{"compound": "BAs", "space_group": "P63/mmc", "method": "DFT-HSE06", "remark": "doubtful: it includes the strain energy of another functional's geometry", "energy relative to the zinc blende structure [meV/atom]": 1177}
{"compound": "ordered Si0.5Ge0.5", "space_group": "P-6m2", "method": "LAK", "energy relative to the zinc blende structure [meV/atom]": 7.15}